Computed values

Zn₃BeTe₄ [I4̄2m, tetragonal], conduction electrons by r2SCAN + SOC -> highest power factor normalised by the relaxation time at 300 K with a Seebeck coefficient of magnitude no less than 100 microvolts per K 18 ×10¹⁰ W/(m K² s)
AgAuIn2O4 [P-6m2], holes by r2SCAN + SOC (remark: The undoped crystal's own electrons and holes change the coefficient by 10 μV/K or more up to 10²⁰ per cm³ at 300 K, up to 10²¹ at 600 K and up to 10²¹ at 900 K, and the second set's often at heavier doping and lower temperature too. Those values hang on the overlap, and on giving electrons and holes the same relaxation time. r2SCAN can close a real gap. HSE06 gives these bands a gap of 0.59 eV) -> peak thermoelectric power factor per relaxation time at 300 K 26 ×10¹⁰ W/(m K² s), peak thermoelectric power factor per relaxation time at 600 K 41 ×10¹⁰ W/(m K² s), peak thermoelectric power factor per relaxation time at 900 K 44 ×10¹⁰ W/(m K² s)
Zn₂Si₂SbAs₃ [C2, monoclinic], conduction electrons by r2SCAN + SOC -> highest power factor normalised by the relaxation time at 300 K with a Seebeck coefficient of magnitude no less than 100 microvolts per K 4.4 ×10¹⁰ W/(m K² s), highest power factor normalised by the relaxation time at 600 K with a Seebeck coefficient of magnitude no less than 100 microvolts per K 48 ×10¹⁰ W/(m K² s)
Ag₂MgSnS₄ [I4̄, tetragonal], conduction electrons by r2SCAN + SOC -> peak thermoelectric power factor per relaxation time at 300 K 1.8 ×10¹⁰ W/(m K² s), peak thermoelectric power factor per relaxation time at 600 K 4.8 ×10¹⁰ W/(m K² s), peak thermoelectric power factor per relaxation time at 900 K 8.6 ×10¹⁰ W/(m K² s)
SrGa₂As₂ [P2/m, monoclinic], conduction electrons by HSE06 + SOC -> peak thermoelectric power factor per relaxation time at 300 K 11 ×10¹⁰ W/(m K² s), peak thermoelectric power factor per relaxation time at 600 K 33 ×10¹⁰ W/(m K² s), peak thermoelectric power factor per relaxation time at 900 K 55 ×10¹⁰ W/(m K² s)
SrS₂O₇ [P1̄, triclinic], hole transport by r2SCAN + SOC (remark: The holes are so heavy that they may hop rather than move in bands, which the calculation assumes) -> peak thermoelectric power factor per relaxation time at 300 K 3.4 ×10¹⁰ W/(m K² s)
CaZrGeO₅ [P1̄, triclinic], hole transport by r2SCAN + SOC -> peak thermoelectric power factor per relaxation time at 300 K 30 ×10¹⁰ W/(m K² s), peak thermoelectric power factor per relaxation time at 600 K 34 ×10¹⁰ W/(m K² s), peak thermoelectric power factor per relaxation time at 900 K 33 ×10¹⁰ W/(m K² s)
La₄Ge₃ [I4̄3d, cubic], conduction electrons by r2SCAN + SOC (remark: The undoped crystal's own electrons and holes change the coefficient by 10 μV/K or more up to 10²⁰ per cm³ at 300 K, up to 10²⁰ at 600 K and up to 10²¹ at 900 K, and the second set's often at heavier doping and lower temperature too. Those values, of which some even have their sign reversed, hang on the overlap, and on giving electrons and holes the same relaxation time. r2SCAN can close a real gap. HSE06 gives these bands no gap) -> peak thermoelectric power factor per relaxation time at 300 K 13 ×10¹⁰ W/(m K² s), peak thermoelectric power factor per relaxation time at 600 K 28 ×10¹⁰ W/(m K² s), peak thermoelectric power factor per relaxation time at 900 K 33 ×10¹⁰ W/(m K² s)
RbSrCl₃ [Pnma, orthorhombic], conduction electrons by HSE06 + SOC -> peak thermoelectric power factor per relaxation time at 300 K 2.6 ×10¹⁰ W/(m K² s), peak thermoelectric power factor per relaxation time at 600 K 7.4 ×10¹⁰ W/(m K² s), peak thermoelectric power factor per relaxation time at 900 K 14 ×10¹⁰ W/(m K² s)
TiSn₃O₈ [Immm, orthorhombic], hole transport by HSE06 + SOC -> peak thermoelectric power factor per relaxation time at 300 K 5.1 ×10¹⁰ W/(m K² s), peak thermoelectric power factor per relaxation time at 600 K 13 ×10¹⁰ W/(m K² s), peak thermoelectric power factor per relaxation time at 900 K 24 ×10¹⁰ W/(m K² s)
Cu2ScGaO4 [P-3m1], electrons by r2SCAN + SOC -> peak thermoelectric power factor per relaxation time at 300 K 2.9 ×10¹⁰ W/(m K² s), peak thermoelectric power factor per relaxation time at 600 K 7.7 ×10¹⁰ W/(m K² s), peak thermoelectric power factor per relaxation time at 900 K 13 ×10¹⁰ W/(m K² s)
Ca2NH [Fd-3m], electrons by r2SCAN + SOC -> highest power factor normalised by the relaxation time at 300 K with a Seebeck coefficient of magnitude no less than 100 microvolts per K 5.6 ×10¹⁰ W/(m K² s)
Ca₂MgAl₂Si₃O₁₂ [P1, triclinic], conduction electrons by HSE06 + SOC -> peak thermoelectric power factor per relaxation time at 300 K 2.7 ×10¹⁰ W/(m K² s), peak thermoelectric power factor per relaxation time at 600 K 7.6 ×10¹⁰ W/(m K² s), peak thermoelectric power factor per relaxation time at 900 K 14 ×10¹⁰ W/(m K² s)
AgBiS₂ [R3̄m, rhombohedral], conduction electrons by r2SCAN + SOC (remark: The undoped crystal's own electrons and holes change the coefficient by 10 μV/K or more up to 10¹⁹ per cm³ at 600 K and up to 10²⁰ at 900 K, and the second set's often at heavier doping and lower temperature too. Those values, of which some even have their sign reversed, hang on the gap, and on giving electrons and holes the same relaxation time. r2SCAN usually makes a gap too narrow. HSE06 gives these bands a gap of 0.67 eV) -> peak thermoelectric power factor per relaxation time at 300 K 6.4 ×10¹⁰ W/(m K² s), peak thermoelectric power factor per relaxation time at 600 K 13 ×10¹⁰ W/(m K² s), peak thermoelectric power factor per relaxation time at 900 K 29 ×10¹⁰ W/(m K² s)
alpha-Bi2O2(SeO3) [Aem2], holes by HSE06 + SOC -> peak thermoelectric power factor per relaxation time at 300 K 6.5 ×10¹⁰ W/(m K² s), peak thermoelectric power factor per relaxation time at 600 K 9.2 ×10¹⁰ W/(m K² s), peak thermoelectric power factor per relaxation time at 900 K 10 ×10¹⁰ W/(m K² s)
marcasite RuP₂, hole transport by HSE06 + SOC -> highest power factor normalised by the relaxation time at 600 K with a Seebeck coefficient of magnitude no less than 100 microvolts per K 49 ×10¹⁰ W/(m K² s)
hafnon (HfSiO₄), conduction electrons by HSE06 + SOC -> peak thermoelectric power factor per relaxation time at 300 K 38 ×10¹⁰ W/(m K² s), peak thermoelectric power factor per relaxation time at 600 K 62 ×10¹⁰ W/(m K² s), peak thermoelectric power factor per relaxation time at 900 K 71 ×10¹⁰ W/(m K² s)
K₂NaInP₂ [Ibam, orthorhombic], conduction electrons by HSE06 + SOC -> highest power factor normalised by the relaxation time at 300 K with a Seebeck coefficient of magnitude no less than 100 microvolts per K 1.7 ×10¹⁰ W/(m K² s), highest power factor normalised by the relaxation time at 600 K with a Seebeck coefficient of magnitude no less than 100 microvolts per K 6.1 ×10¹⁰ W/(m K² s)
Cu₂BeGeS₄ [I4̄2m, tetragonal], conduction electrons by HSE06 + SOC -> peak thermoelectric power factor per relaxation time at 300 K 7.4 ×10¹⁰ W/(m K² s), peak thermoelectric power factor per relaxation time at 600 K 21 ×10¹⁰ W/(m K² s), peak thermoelectric power factor per relaxation time at 900 K 36 ×10¹⁰ W/(m K² s)
Ca₄Al₂Si₂O₁₁ [C2, monoclinic], hole transport by r2SCAN + SOC -> peak thermoelectric power factor per relaxation time at 300 K 40 ×10¹⁰ W/(m K² s), peak thermoelectric power factor per relaxation time at 600 K 54 ×10¹⁰ W/(m K² s), peak thermoelectric power factor per relaxation time at 900 K 59 ×10¹⁰ W/(m K² s)
RbAuBr4 [P21/c], electrons by HSE06 + SOC -> peak thermoelectric power factor per relaxation time at 300 K 12 ×10¹⁰ W/(m K² s), peak thermoelectric power factor per relaxation time at 600 K 12 ×10¹⁰ W/(m K² s), peak thermoelectric power factor per relaxation time at 900 K 11 ×10¹⁰ W/(m K² s)
Y4N2SeS2 [C2/m], electrons by r2SCAN + SOC -> peak thermoelectric power factor per relaxation time at 300 K 8.7 ×10¹⁰ W/(m K² s), peak thermoelectric power factor per relaxation time at 600 K 18 ×10¹⁰ W/(m K² s), peak thermoelectric power factor per relaxation time at 900 K 25 ×10¹⁰ W/(m K² s)
Ti(CO₃)₂ [P2₁/c, monoclinic], conduction electrons by r2SCAN + SOC -> peak thermoelectric power factor per relaxation time at 300 K 4.1 ×10¹⁰ W/(m K² s), peak thermoelectric power factor per relaxation time at 600 K 11 ×10¹⁰ W/(m K² s), peak thermoelectric power factor per relaxation time at 900 K 18 ×10¹⁰ W/(m K² s)
LaV3O9 [C2221], electrons by HSE06 + SOC -> peak thermoelectric power factor per relaxation time at 300 K 5.9 ×10¹⁰ W/(m K² s), peak thermoelectric power factor per relaxation time at 600 K 6.9 ×10¹⁰ W/(m K² s), peak thermoelectric power factor per relaxation time at 900 K 6.9 ×10¹⁰ W/(m K² s)